{"compound": "CrPt2Zn", "space_group": "I4/mmm", "method": "r²SCAN", "magnetic moment [μB/formula unit]": 0.00}
{"compound": "La3SnO", "space_group": "Pm-3m", "method": "r²SCAN+rVV10", "total magnetic moment [μB per formula unit]": 0.00}
{"compound": "cubic Sn2MnReO6", "space_group": "Fm-3m", "method": "r²SCAN", "remark": "doubtful; another spin order may be lower", "total magnetic moment [μB per formula unit]": 3.36}
{"compound": "orthorhombic MgPd2In3", "space_group": "Cmcm", "method": "r²SCAN", "magnetic moment per formula unit [μB]": 0.00}
{"compound": "Ti3W2", "space_group": "P42/mnm", "method": "r²SCAN+rVV10", "magnetic moment [μB per formula unit]": 0.00}
{"compound": "rhombohedral ThZr2Fe9", "space_group": "R-3m", "method": "r²SCAN", "M_tot per f.u. [μB]": 18.16}
{"compound": "cubic Co3Si", "space_group": "Fm-3m", "method": "LDA", "total magnetic moment [μB per formula unit]": 3.45}
{"compound": "RbMoF6", "space_group": "R-3", "method": "PBEsol", "remark": "another spin order may be lower", "net magnetic moment [μB per formula unit]": 1.00}
{"compound": "hexagonal WMo2Te6", "space_group": "P-6m2", "method": "optB88-vdW", "total magnetic moment per formula unit [μB]": 0.00}
{"compound": "hexagonal CaC12", "space_group": "P6/mmm", "method": "r²SCAN+rVV10", "net moment [μB/formula unit]": 0.00}
{"compound": "Ta4Ga2N", "space_group": "Pbam", "method": "r²SCAN", "M_tot [μB per formula unit]": 0.00}
{"compound": "cubic Cd4OF6", "space_group": "P-43m", "method": "r²SCAN", "magnetic moment [μB per formula unit]": 0.00}
{"compound": "orthorhombic Sc6Co5Ru", "space_group": "Immm", "method": "r²SCAN", "magnetic moment [μB/formula unit]": 0.00}
{"compound": "FeCo3Ni3", "space_group": "I4mm", "method": "PBEsol", "net moment per formula unit [μB]": 9.18}
{"compound": "NaGdHgF6", "space_group": "P3", "method": "r²SCAN", "remark": "the magnetic order is undecided", "net moment [μB/formula unit]": 7.00}
{"compound": "tetragonal SrLaNi4P4", "space_group": "P4/nmm", "method": "r²SCAN", "magnetic moment [μB/formula unit]": 0.00}